Compound & Space group & Method & Result \\
\hline
CoZrBr6 & No. 15 & r2SCAN+U+rVV10 & hole density of states mass 11 m_e; effective density of valence states at 300 K 8.9e+20 per cm³; distance to the next valence band of its spin 0.00 eV \\
SnGe2Te2Se & No. 36 & r2SCAN+rVV10 & hole density of states mass 1.5 m_e; effective density of valence states at 300 K 4.4e+19 per cm³; distance to the next valence band 0.15 eV \\
InCrBr6 & C2 & r2SCAN+U+rVV10 & hole density of states mass 3.0 m_e; effective density of valence states at 300 K 1.3e+20 per cm³; distance to the next valence band of its spin 0.06 eV \\
IrSbSe4 & No. 12 & r2SCAN+rVV10 & hole density of states mass 1.3 m_e; effective density of valence states at 300 K 3.8e+19 per cm³; distance to the next valence band 0.30 eV \\
MgIr2O6 & No. 136 & HSE & hole density of states mass 3.7 m_e; effective density of valence states at 300 K 1.8e+20 per cm³ \\
C10H9NO6Zn & No. 2 & r2SCAN+rVV10 & hole density of states mass 12 m_e; effective density of valence states at 300 K 1e+21 per cm³; distance to the next valence band 0.11 eV \\
SnTaF7 & No. 11 & r²SCAN & hole density of states mass 11 m_e; effective density of valence states at 300 K 9.5e+20 per cm³; distance to the next valence band 0.00 eV \\
CuSO4 & Pban & r2SCAN+rVV10 & hole density of states mass 8.1 m_e; effective density of valence states at 300 K 5.8e+20 per cm³; distance to the next valence band of its spin 0.00 eV \\
NdO(NO3) & No. 54 & r2SCAN+rVV10 & hole density of states mass 9.3 m_e; effective density of valence states at 300 K 7.1e+20 per cm³; distance to the next valence band 0.00 eV \\
Dy2Te5O13 & No. 2 & r2SCAN+rVV10 & hole density of states mass 3.6 m_e; effective density of valence states at 300 K 1.7e+20 per cm³; distance to the next valence band 0.09 eV \\
LiH2PO2 & No. 12 & r2SCAN+rVV10 & hole density of states mass 6.5 m_e; effective density of valence states at 300 K 4.2e+20 per cm³; distance to the next valence band 0.28 eV \\
MgGeSe3 & No. 11 & r2SCAN+rVV10 & hole density of states mass 2.0 m_e; effective density of valence states at 300 K 7.3e+19 per cm³; distance to the next valence band 0.21 eV \\
LiSbOS & No. 29 & r2SCAN+rVV10 & hole density of states mass 1.7 m_e; effective density of valence states at 300 K 5.4e+19 per cm³; distance to the next valence band 0.00 eV \\
CrTa2S6 & C2/m & r2SCAN+rVV10 & hole density of states mass 2.5 m_e; effective density of valence states at 300 K 9.9e+19 per cm³; distance to the next valence band of its spin 0.53 eV \\
Bi3O2F5 & No. 62 & r²SCAN & hole density of states mass 15 m_e; effective density of valence states at 300 K 1.4e+21 per cm³; distance to the next valence band 0.00 eV \\
C2H7N4O5PZn & No. 14 & r2SCAN+rVV10 & hole density of states mass 18 m_e; effective density of valence states at 300 K 1.8e+21 per cm³; distance to the next valence band 0.00 eV \\
C12H10N2O4SZn & No. 15 & r2SCAN+rVV10 & hole density of states mass 6.0 m_e; effective density of valence states at 300 K 3.7e+20 per cm³; distance to the next valence band 0.00 eV \\